Simulation summary

Crystal; Space group; Method; Remark; Magnetic moment [μB/formula unit]
vacancy-ordered double perovskite Rb2HfCl6; Fm-3m; r²SCAN0; -; 0.00
tetragonal Ir1 Ni5 Si1 Ta1; P4/mmm, tetragonal; r2SCAN meta-GGA; -; 0.00
LaCe3In2Ge4; Amm2; PBEsol+SOC; another spin order may be lower; 1.88
monoclinic Ni1 Pt5; C2/m, monoclinic; r2SCAN meta-GGA; -; 2.76
Cu2InAlS4; I-4; HSE06 hybrid DFT; -; 0.00
Th5GeSe4; Immm; r2SCAN meta-GGA; -; 0.00
orthorhombic Cu2 S2 Sn1 Te1; Imm2, orthorhombic; r2SCAN meta-GGA; -; 0.00
orthorhombic Co10 Ta5 V1; Immm, orthorhombic; HSE06 hybrid DFT; another spin order may be lower; 8.69
hexagonal Fe3 Ge2 Mn3; P-6m2, hexagonal; DFT (PBE); -; 10.22
BaMo2O6(SeO3); P21; r2SCAN meta-GGA; -; 0.00
orthorhombic B2 Ir2 La1; Fddd, orthorhombic; r2SCAN meta-GGA; -; 0.00
orthorhombic manganese(II) orthosilicate; Fddd, orthorhombic; HSE06 hybrid DFT; -; 0.00
rhombohedral Ge1 Mn4 V3; R-3m, rhombohedral; MS-PBEl; "doubtful; another spin order may be lower"; 5.02
cubic Rh1 V1; Pm-3m, cubic; DFT-LDA; -; 1.40
tetragonal As1 In2 Sb1; I-42d, tetragonal; r²SCAN+rVV10; -; 0.00
hexagonal Co1 Mn1 Si1; P6_3/mmc, hexagonal; SCAN; other calculations of this phase find no net moment; 3.36
Nd3ZnO; Cmcm; r2SCAN meta-GGA; 4f moments left out; 0.00
orthorhombic Co1 Gd3; Pnma, orthorhombic; r2SCAN meta-GGA; -; 0.00
Ce3Ga4Cl; I4/mcm; r2SCAN meta-GGA; -; 3.15
monoclinic Co1 Fe1 Te4; P2/m, monoclinic; rVV10; other calculations of this phase find no net moment; 1.27
cubic Al3 Si1; Pm-3m, cubic; r2SCAN meta-GGA; -; 0.00
CuMnTiO4; Imma; r²SCAN+U; -; 0.00
monoclinic Ag1 Al1 Cd1 S3; Cm, monoclinic; r²SCAN+rVV10; -; 0.00
FeCo4Pd3; I4/mmm; PBEsol+SOC; another spin order may be lower; 10.72